According to derived from r2SCAN, and from the RPA on the lowest face (on RPBE's orbitals, with r2SCAN's relaxation), GeV7 (Pm-3) has a shear modulus × atomic spacing / surface energy (RPA) of 8.1.